Calculated properties

When Na2RuZnC6N6 (Fm-3m) is calculated with GGA-PBEsol, the atomic volume is 18.2 Å^3/atom.
When Sc2BiSe (R-3m) is calculated with r²SCAN, the mean interband contribution to Im ε between 800 and 2500 nm is 13.6, the average C_abs/V of a small sphere in water (λ = 700–1350 nm) is 8.8 μm² per μm³ and the average C_abs/V of a small sphere in water (λ = 400–700 nm) is 15.4 μm² per μm³.
We ran r²SCAN on Ba3In2MoO9 (P-3m1) and found that its K/μ is 1.87, its longitudinal sound velocity is 5.97 km/s, its transverse elastic wave velocity v_t is 3.34 km/s, its average elastic wave velocity v_m is 3.71 km/s, its Debye temperature T_D is 454 K and its minimum lattice contribution to the thermal conductivity is 1.2 W/(m K).
We ran r²SCAN on Y3ScSb2 (Immm) and found that its T_MF is 580 K.
We ran r²SCAN on the (0001) Al2(SeO4)3 surface (R-3) (Al-terminated, with 3 O and 3 O beneath) and found that its Δz of surface Al (positive away from the slab center) is -1.76 Å.
We ran HSE06 + spin-orbit coupling on conduction electrons in Ag2HgSnTeS3 (Cm) and found that its peak thermoelectric power factor per relaxation time at room temperature is 1.3 ×10¹⁰ W/(m K² s), its peak thermoelectric power factor per relaxation time at 600 K is 3.7 ×10¹⁰ W/(m K² s) and its peak thermoelectric power factor per relaxation time at 900 K is 7.3 ×10¹⁰ W/(m K² s).
When Ga4SiO8 (C2/m) is calculated with HSE, the calculated VBM–CBM gap is 4.60 eV.
We ran r2SCAN with HSE06 band edges on crystalline HfTiN2 on a-HfO2, interfacial oxygen 4.5 nm⁻² (remark: a learned potential made the glass; doubtful) and found that its Schottky barrier to the valence band is 3.577 eV.
We ran r²SCAN on LaNiCu (P-6m2) and found that its Ni–Cu nearest-neighbor distance is 2.41 Å and its La–Cu nearest-neighbor distance is 3.11 Å.
We ran r2SCAN+rVV10 on glassy Ta0.45Te0.55O2.23 (remark: a learned potential made the glass) and found that its average BEC of O is -2.35 e, its average BEC of Ta is 6.43 e and its average BEC of Te is 4.32 e.
When Ag3Bi3ZrSe8 (R-3m) is calculated with r2SCAN+rVV10, the electric field gradient (EFG) V_zz at zirconium nuclei is 0.59 ×10²¹ V/m², the EFG asymmetry parameter η at the Zr site is 0.00, the Zr quadrupolar coupling magnitude is 2.53 MHz and the highest-frequency Zr NQR line is 0.759 MHz.
When Zr4MoIr3 (I4/mmm) is calculated with r²SCAN, the total DOS at the Fermi energy calculated with SOC is 0.42 per eV per atom.